Calculated properties

crystal & space group & system & functional & remark & result \\
\hline
Y3InO6 & R-3 & In vacancy, site 3b at 0 0 0.5 & r²SCAN with HSE06 band edges & - & E(2-/3-) - E_VBM 1.95 eV; E_CBM - E(2-/3-) 3.25 eV \\
Mg2Ti3O8 & P63mc & Cl(O), Wyck. 6c, x/a = 0.16, y/b = 0.84, z/c = 0.27 & hybrid DFT (HSE06) & further charges may be stable & E(+/0) - E_VBM 3.81 eV; E_CBM - E(+/0) 0.58 eV \\
2H-MoSeS & - & F(S) & hybrid DFT (HSE06) & - & E(+/0) - E_VBM 0.55 eV; E_CBM - E(+/0) 0.81 eV \\
Na5Hf2F13 & C2/m & Nb on Hf's site & r²SCAN with HSE06 band edges & - & E(0/-) - E_VBM 6.84 eV \\
As2Se2S & C2/m & F(Se), 4i site at (0.48, 0, 0.72) & r²SCAN+rVV10 with HSE06 band edges & - & E(+/-) - E_VBM 0.61 eV; E_CBM - E(+/-) 0.50 eV \\
BaAu2O4 & I41/a & interstitial H & hybrid DFT (HSE06) & - & E(+/-) - E_VBM 2.10 eV; E_CBM - E(+/-) 1.00 eV \\
SrCa(CO3)2 & Pmc21 & Cl(O), 2b (0.5, 0.15, 0.88) & r²SCAN with HSE06 band edges & further charges may be stable & E(+/0) - E_VBM 3.70 eV; E_CBM - E(+/0) 3.08 eV; E(0/-) - E_VBM 3.77 eV; E_CBM - E(0/-) 3.01 eV \\
HgCd2Se3 & Cc & H(i) & hybrid DFT (HSE06) & - & E(+/0) - E_VBM 0.94 eV; E_CBM - E(+/0) 0.00 eV \\
PrErH2Cl4 & P-6m2 & Mg(Er) & hybrid DFT (HSE06) & 4f levels left out & E(+/-) - E_VBM 2.36 eV; E_CBM - E(+/-) 2.64 eV \\
ScInTe3 & Cmc21 & In(Te), 4a site at (0, 0.06, 0.75) & hybrid DFT (HSE06) & further charges may be stable & E(3+/+) - E_VBM 0.14 eV; E_CBM - E(3+/+) 1.02 eV; E(+/-) - E_VBM 0.82 eV; E_CBM - E(+/-) 0.34 eV \\
Cu2HgO4 & I41/a & Va(Hg) & r²SCAN with HSE06 band edges & further charges may be stable & E(0/2-) - E_VBM 0.77 eV; E_CBM - E(0/2-) 0.83 eV \\
ZnBeTe2 & Pmn21 & Zn on Te's site, site 2a at 0 0.1 0.38 & DD-RSH-CAM & - & E(-/2-) - E_VBM 2.33 eV; E_CBM - E(-/2-) 0.54 eV \\
Tm4O4(BO3)Cl & P21/c & O(i) & hybrid DFT (HSE06) & further charges may be stable; 4f levels left out & E(+/0) - E_VBM 0.16 eV; E_CBM - E(+/0) 6.38 eV; E(0/2-) - E_VBM 2.63 eV; E_CBM - E(0/2-) 3.90 eV \\
Au2(SeO3)2(SeO4) & Cmc21 & S(O), 8b (0.08, 0.04, 0.18) & r²SCAN+rVV10 with HSE06 band edges & - & E(+/0) - E_VBM 0.89 eV; E_CBM - E(+/0) 1.78 eV \\
AgBiSnTe3 & P21/m & Va(Te), Wyckoff 2e, x = 0.73, y = 0.25, z = 0.98 & DD-RSH-CAM & further charges may be stable; By its imaginary polar vibration the perfect crystal would distort at 0 K, and these numbers are for the undistorted form & E(2+/0) - E_VBM 0.55 eV; E_CBM - E(2+/0) 0.21 eV \\
GeSi2O6 & C2/c & Va(O), 8f site, fractional coordinates 0.11, 0.12, 0.55 & DD-RSH-CAM & further charges may be stable & E(2+/0) - E_VBM 4.33 eV; E_CBM - E(2+/0) 5.50 eV \\
Li3AlF6 & Pna21 & Va(F), 4a site at (0.03, 0.1, 0.64) & hybrid DFT (HSE06) & - & E(+/0) - E_VBM 7.63 eV; E_CBM - E(+/0) 3.07 eV; E(0/-) - E_VBM 8.32 eV; E_CBM - E(0/-) 2.38 eV \\
MgCN2 & P63/mmc & O(N) & DD-RSH-CAM & - & E(+/0) - E_VBM 4.14 eV; E_CBM - E(+/0) 2.47 eV; E(0/-) - E_VBM 4.43 eV; E_CBM - E(0/-) 2.18 eV \\
Pb4ZrTi3O12 & I4mm & O vacancy, site 4b at 0 0.5 0.07 & hybrid DFT (HSE06) & further charges may be stable & E(2+/0) - E_VBM 2.81 eV; E_CBM - E(2+/0) 0.52 eV \\
Si2(CN2)N2 & Aea2 & Ti(C) & hybrid DFT (HSE06) & further charges may be stable & E(3-/4-) - E_VBM 5.64 eV; E_CBM - E(3-/4-) 0.15 eV \\
SrGeTeO6 & P312 & Cr(Te) & hybrid DFT (HSE06) & further charges may be stable & E(-/2-) - E_VBM 3.39 eV; E_CBM - E(-/2-) 1.73 eV; E(2-/3-) - E_VBM 5.11 eV; E_CBM - E(2-/3-) 0.02 eV \\
wurtzite-stannite Cu2MgSiS4 & - & Cu(Mg) & r²SCAN with HSE06 band edges & - & E(0/-) - E_VBM 0.19 eV; E_CBM - E(0/-) 2.87 eV \\
La3CuSiS7 & P63 & Va(Si) & r²SCAN with HSE06 band edges & further charges may be stable & E(2+/0) - E_VBM 0.95 eV; E_CBM - E(2+/0) 1.72 eV; E(0/2-) - E_VBM 1.33 eV; E_CBM - E(0/2-) 1.34 eV; E(2-/4-) - E_VBM 1.94 eV; E_CBM - E(2-/4-) 0.73 eV \\
YSc2N3 & P-3m1 & O(N), Wyckoff position 2d (1/3, 2/3, 0.82) & r²SCAN with HSE06 band edges & further charges may be stable; Its formation energy is below zero at every Fermi level, so either the crystal takes up this defect in bulk, or a competing phase that would limit it isn't listed & E(+/0) - E_VBM 0.91 eV; E_CBM - E(+/0) 0.00 eV \\
NbSeCl3 & P2/c & interstitial H & r²SCAN+rVV10 with HSE06 band edges & - & E(+/0) - E_VBM 0.84 eV; E_CBM - E(+/0) 0.97 eV; E(0/-) - E_VBM 1.31 eV; E_CBM - E(0/-) 0.50 eV \\
BaZnTe2O7 & Ama2 & H(i) & hybrid DFT (HSE06) & - & E(+/-) - E_VBM 2.51 eV; E_CBM - E(+/-) 1.06 eV \\
MgZnSe2 & R3m & Se on Zn's site & r²SCAN+rVV10 with HSE06 band edges & - & E(2+/+) - E_VBM 0.28 eV; E_CBM - E(2+/+) 2.49 eV; E(+/0) - E_VBM 0.81 eV; E_CBM - E(+/0) 1.96 eV; E(0/-) - E_VBM 1.90 eV; E_CBM - E(0/-) 0.86 eV \\
As2Se3 & Pnma & Se vacancy, site 4c at 0.21 0.25 0.31 & DD-RSH-CAM & further charges may be stable; The perfect crystal gains by a distortion that a defect or a carrier set off in another calculation, so it is probably unstable at 0 K, and these numbers are for the undistorted form; From another starting structure this defect rearranged the whole cell, so a lower form exists, its energies are upper limits, and its levels may be wrong & E(2+/0) - E_VBM 0.94 eV; E_CBM - E(2+/0) 0.27 eV \\
Cu2HfTe2S & C2/m & Al(Hf) & r²SCAN with HSE06 band edges & - & E(0/-) - E_VBM 0.02 eV; E_CBM - E(0/-) 0.38 eV \\
SrBiO2Br & Cmcm & Pb(Bi) & r²SCAN with HSE06 band edges & - & E(0/-) - E_VBM 1.42 eV; E_CBM - E(0/-) 2.83 eV \\
double perovskite La2MgPtO6 & - & Pt(La) & r²SCAN with HSE06 band edges & - & E(+/0) - E_VBM 1.30 eV; E_CBM - E(+/0) 2.60 eV; E(0/-) - E_VBM 1.45 eV; E_CBM - E(0/-) 2.45 eV; E(-/2-) - E_VBM 2.77 eV; E_CBM - E(-/2-) 1.13 eV \\
Sc2S3 & Fddd & Sc vacancy, site 16g at 0.12 0.12 0.38 & r²SCAN with HSE06 band edges & - & E(+/-) - E_VBM 0.78 eV; E_CBM - E(+/-) 1.21 eV; E(-/3-) - E_VBM 0.95 eV; E_CBM - E(-/3-) 1.04 eV \\